Au5Zn2In (space group Cmmm) / r2SCAN / interband imaginary permittivity ε″ at 0.5 eV: 85 / interband imaginary permittivity ε″ at 0.75 eV: 43 / interband imaginary permittivity ε″ at 1 eV: 33 / interband imaginary permittivity ε″ at 1.25 eV: 27 / interband imaginary permittivity ε″ at 1.5 eV: 25 / interband imaginary permittivity ε″ at 2 eV: 17
scandium zirconium manganese telluride (Sc₃Zr₃MnTe₂) (space group P6̄2m) / r2SCAN / interband imaginary permittivity ε″ at 0.5 eV: 43 / interband imaginary permittivity ε″ at 0.75 eV: 36 / interband imaginary permittivity ε″ at 1 eV: 37 / interband imaginary permittivity ε″ at 1.25 eV: 27 / interband imaginary permittivity ε″ at 1.5 eV: 25 / interband imaginary permittivity ε″ at 2 eV: 16
In₇Sn₄Bi intermetallic (space group C2/m) / r2SCAN / interband imaginary permittivity ε″ at 0.5 eV: 135 / interband imaginary permittivity ε″ at 0.75 eV: 81 / interband imaginary permittivity ε″ at 1 eV: 58 / interband imaginary permittivity ε″ at 1.25 eV: 46 / interband imaginary permittivity ε″ at 1.5 eV: 40 / interband imaginary permittivity ε″ at 2 eV: 27
monoclinic V₆C₅ (space group C2/m) / r2SCAN / interband imaginary permittivity ε″ at 3 eV: 15 / interband imaginary permittivity ε″ at 5 eV: 12
Hf5SnGe2 (space group I4/mcm) / r2SCAN / interband imaginary permittivity ε″ at 0.5 eV: 68 / interband imaginary permittivity ε″ at 0.75 eV: 35 / interband imaginary permittivity ε″ at 1 eV: 26 / interband imaginary permittivity ε″ at 1.25 eV: 19 / interband imaginary permittivity ε″ at 1.5 eV: 16 / interband imaginary permittivity ε″ at 2 eV: 16
Ca₆Al₇ intermetallic (space group R3̄m) / r2SCAN / interband imaginary permittivity ε″ at 3 eV: 9.1 / interband imaginary permittivity ε″ at 5 eV: 4.0
HfTi3P4 (space group P3m1) / r2SCAN / interband imaginary permittivity ε″ at 0.5 eV: 45 / interband imaginary permittivity ε″ at 0.75 eV: 43 / interband imaginary permittivity ε″ at 1 eV: 36 / interband imaginary permittivity ε″ at 1.25 eV: 30 / interband imaginary permittivity ε″ at 1.5 eV: 31 / interband imaginary permittivity ε″ at 2 eV: 17
Sc₄Ag₂ZnGa intermetallic (space group R3̄m) / r2SCAN / interband imaginary permittivity ε″ at 3 eV: 8.7 / interband imaginary permittivity ε″ at 5 eV: 6.7
YNiGa intermetallic (space group Pnma) / r2SCAN / interband imaginary permittivity ε″ at 3 eV: 11 / interband imaginary permittivity ε″ at 5 eV: 6.8
Ca₂Pd₂AgAu₅ intermetallic (space group P4/mbm) / r2SCAN / interband imaginary permittivity ε″ at 3 eV: 9.8 / interband imaginary permittivity ε″ at 5 eV: 4.4
Cu₂TiAl intermetallic (space group Fm3̄m) / r2SCAN / interband imaginary permittivity ε″ at 0.5 eV: 4.3 / interband imaginary permittivity ε″ at 0.75 eV: 13 / interband imaginary permittivity ε″ at 1 eV: 19 / interband imaginary permittivity ε″ at 1.25 eV: 22 / interband imaginary permittivity ε″ at 1.5 eV: 21 / interband imaginary permittivity ε″ at 2 eV: 12
TaCuZn intermetallic (space group I4mm) / r2SCAN / interband imaginary permittivity ε″ at 3 eV: 15 / interband imaginary permittivity ε″ at 5 eV: 12
tantalum vanadium antimonide (TaV₂Sb) (space group P4₂/mmc) / r2SCAN / interband imaginary permittivity ε″ at 3 eV: 18 / interband imaginary permittivity ε″ at 5 eV: 8.4
SrMg₄In₈ intermetallic (space group I4/mmm) / r2SCAN / interband imaginary permittivity ε″ at 0.5 eV: 141 / interband imaginary permittivity ε″ at 0.75 eV: 78 / interband imaginary permittivity ε″ at 1 eV: 48 / interband imaginary permittivity ε″ at 1.25 eV: 38 / interband imaginary permittivity ε″ at 1.5 eV: 31 / interband imaginary permittivity ε″ at 2 eV: 26
Hf4BTe5 (space group C2/m) / r²SCAN+rVV10 / interband imaginary permittivity ε″ at 3 eV: 7.9 / interband imaginary permittivity ε″ at 5 eV: 11
Ni2InSn (space group Pmmn) / r2SCAN / interband imaginary permittivity ε″ at 0.5 eV: 23 / interband imaginary permittivity ε″ at 0.75 eV: 33 / interband imaginary permittivity ε″ at 1 eV: 23 / interband imaginary permittivity ε″ at 1.25 eV: 18 / interband imaginary permittivity ε″ at 1.5 eV: 18 / interband imaginary permittivity ε″ at 2 eV: 10
YNi₂GeP (space group I4mm) / r2SCAN / interband imaginary permittivity ε″ at 3 eV: 11 / interband imaginary permittivity ε″ at 5 eV: 8.6
Sc₂ZrRh intermetallic (space group Imm2) / r2SCAN / interband imaginary permittivity ε″ at 0.5 eV: 64 / interband imaginary permittivity ε″ at 0.75 eV: 42 / interband imaginary permittivity ε″ at 1 eV: 30 / interband imaginary permittivity ε″ at 1.25 eV: 26 / interband imaginary permittivity ε″ at 1.5 eV: 23 / interband imaginary permittivity ε″ at 2 eV: 18
La₄Y₃Mg intermetallic (space group P4/mmm) / r2SCAN / interband imaginary permittivity ε″ at 0.5 eV: 57 / interband imaginary permittivity ε″ at 0.75 eV: 41 / interband imaginary permittivity ε″ at 1 eV: 37 / interband imaginary permittivity ε″ at 1.25 eV: 34 / interband imaginary permittivity ε″ at 1.5 eV: 27 / interband imaginary permittivity ε″ at 2 eV: 19
NiAuGa intermetallic (space group Cmcm) / r2SCAN / interband imaginary permittivity ε″ at 3 eV: 10 / interband imaginary permittivity ε″ at 5 eV: 8.0
La₂Ir₂Ga intermetallic (space group Immm) / r2SCAN / interband imaginary permittivity ε″ at 0.5 eV: 55 / interband imaginary permittivity ε″ at 0.75 eV: 34 / interband imaginary permittivity ε″ at 1 eV: 32 / interband imaginary permittivity ε″ at 1.25 eV: 29 / interband imaginary permittivity ε″ at 1.5 eV: 20 / interband imaginary permittivity ε″ at 2 eV: 14
HfNiRhPd intermetallic (space group Pmmm) / r2SCAN / interband imaginary permittivity ε″ at 0.5 eV: 19 / interband imaginary permittivity ε″ at 0.75 eV: 22 / interband imaginary permittivity ε″ at 1 eV: 21 / interband imaginary permittivity ε″ at 1.25 eV: 14 / interband imaginary permittivity ε″ at 1.5 eV: 16 / interband imaginary permittivity ε″ at 2 eV: 25
ScRhSn (space group P-62m) / r2SCAN / interband imaginary permittivity ε″ at 3 eV: 17 / interband imaginary permittivity ε″ at 5 eV: 9.6
La8CuZn2 (space group C2/m) / r2SCAN / interband imaginary permittivity ε″ at 0.5 eV: 102 / interband imaginary permittivity ε″ at 0.75 eV: 65 / interband imaginary permittivity ε″ at 1 eV: 52 / interband imaginary permittivity ε″ at 1.25 eV: 44 / interband imaginary permittivity ε″ at 1.5 eV: 37 / interband imaginary permittivity ε″ at 2 eV: 23
rock-salt TbS / r2SCAN / interband imaginary permittivity ε″ at 3 eV: 1.0 / interband imaginary permittivity ε″ at 5 eV: 3.0
vanadium gallium hydride (V₇Ga₃H₂) (space group Cmmm) / r2SCAN / interband imaginary permittivity ε″ at 3 eV: 17 / interband imaginary permittivity ε″ at 5 eV: 7.7
Au₅Zn₃In intermetallic (space group P6₃/mcm) / r2SCAN / interband imaginary permittivity ε″ at 3 eV: 7.6 / interband imaginary permittivity ε″ at 5 eV: 3.5
Ti5NbIn4 (space group P4/mmm) / r2SCAN / interband imaginary permittivity ε″ at 3 eV: 15 / interband imaginary permittivity ε″ at 5 eV: 10
ScPdGa₂ intermetallic (space group Cmcm) / r2SCAN / interband imaginary permittivity ε″ at 3 eV: 12 / interband imaginary permittivity ε″ at 5 eV: 8.9
ordered VW₀.₈Mo₀.₂ (space group P4/mmm) / r2SCAN / interband imaginary permittivity ε″ at 0.5 eV: 37 / interband imaginary permittivity ε″ at 0.75 eV: 27 / interband imaginary permittivity ε″ at 1 eV: 27 / interband imaginary permittivity ε″ at 1.25 eV: 24 / interband imaginary permittivity ε″ at 1.5 eV: 26 / interband imaginary permittivity ε″ at 2 eV: 25
hafnium nitride (Hf₄N₅) (space group I4/m) / r2SCAN / interband imaginary permittivity ε″ at 3 eV: 7.7 / interband imaginary permittivity ε″ at 5 eV: 5.7
SrLaGa (space group Pnma) / r2SCAN / interband imaginary permittivity ε″ at 0.5 eV: 23 / interband imaginary permittivity ε″ at 0.75 eV: 27 / interband imaginary permittivity ε″ at 1 eV: 26 / interband imaginary permittivity ε″ at 1.25 eV: 27 / interband imaginary permittivity ε″ at 1.5 eV: 29 / interband imaginary permittivity ε″ at 2 eV: 22